{"formula": "crystalline Hf3Ta/amorphous ZrO2, with 4.5 O/nm² at the interface", "xc": "r2SCAN with HSE06 band edges", "remark": "a learned potential made the glass; doubtful", "p-SBH [eV]": 4.345}